{"compound": "CoNiPd₁₄", "space_group": "Amm2", "method": "DFT-r2SCAN", "unit cell volume (Z = 2) [Å³]": 467.5}
{"compound": "BaGa2GeSe6", "space_group": "P1", "method": "DFT-r2SCAN", "unit-cell volume [Å³]": 273.5, "number of formula units Z": 1, "volume per atom [Å³]": 27.35}